| formula | symmetry | system | theory | total magnetic moment change ΔM upon vacancy formation [Bohr magnetons] |
|---|---|---|---|---|
| Sr4Nb2O9 | P63/m | neutral Nb vacancy | r2SCAN | 1 |
| ScTi2N2 | R-3m | neutral N vacancy | r2SCAN | 0.00 |
| monoclinic CaBi2O4 | #12 | neutral Bi-site vacancy | r2SCAN+rVV10 | 1 |
| BiZr4Te3 | Pmmn | neutral Te vacancy | r2SCAN+rVV10 | 0.00 |
| MnNi2 | I41/amd | neutral Ni vacancy | r2SCAN | -0.02 |
| monoclinic Rb2TiSi6O15 | #9 | neutral O-site vacancy | r2SCAN | 0.00 |
| rhombohedral CaHfGe2Se6 | #146 | neutral Se-site vacancy | HSE06+D3 | 0.00 |
| SrLa3Ta2V2O12 | P1 | neutral O vacancy | r2SCAN | 2 |
| orthorhombic Na2SiO3 | #36 | neutral Si-site vacancy | r2SCAN | 2 |
| cubic BaMoO3 | - | neutral O-site vacancy | r2SCAN | 0.00 |